Simulation summary

* Y2CF in R-3m: r²SCAN magnetization M 0.00 μB per atom
* rhombohedral Au2PdCa in R-3m: r²SCAN lightness (L*) 80, a* (CIELAB colour) 1, CIELAB b* 2, CIE 1976 a,b chroma 3
* orthorhombic ZrMgBa2S5 in Cmc21: r2SCAN+rVV10 (remark: without LO-TO splitting) ω_max(Γ) 425 cm^-1
* LiLaP4O12 in C2/c: r²SCAN formation enthalpy -2.68 eV atom⁻¹